compound & symmetry & system & functional & remark & result \\
\hline
Sr$_{2}$SeO$_{4}$F$_{2}$ & No. 15 & - & r2SCAN & - & bulk modulus 69 GPa \\
Al$_{2}$Au$_{3}$La & No. 65 & - & r2SCAN & - & states at the Fermi level per eV per atom of its element (La 5d) 0.83; states at the Fermi level per eV per atom of its element (La 4f) 0.095; states at the Fermi level per eV per atom of its element (Au 5d) 0.087; states at the Fermi level per eV per atom of its element (Al 3p) 0.39 \\
benitoite-type BaSnSi3O9 & - & aluminum on the tin site & r²SCAN with HSE06 band edges & further charges may be stable & emission width at 300 K (electron capture at charge 0) 0.81 eV \\
InTlSe$_{2}$ & No. 166 & - & r2SCAN & without LO-TO splitting & highest zone-center phonon 167 cm-1 \\
15R-ZnS & No. 160 & Zn-on-S antisite ($\mathrm{Zn_{S}}$), 3a site (0, 0, 0.32), most favorable growth conditions for the defect & r²SCAN with HSE06 band edges & further charges may be stable & formation energy with Fermi level in mid gap 2.93 eV \\
CaZnS$_{2}$O$_{8}$ & No. 12 & - & r2SCAN & - & energy above hull 16 meV/atom; cohesive energy 4.65 eV/atom; density 3.34 g/cm³ \\
ZnMg$_{3}$Cd$_{2}$Te$_{6}$ & No. 1 & - & HSE06 & - & calculated band gap 2.48 eV \\
Zr$_{2}$EuLaO$_{7}$ & No. 74 & - & r2SCAN & - & field gradient Vzz (La) -11.9 ×10²¹ V/m²; field gradient's asymmetry (La) 0.00; quadrupole coupling size (La) 59.5 MHz; highest NQR line (La) 12.8 MHz \\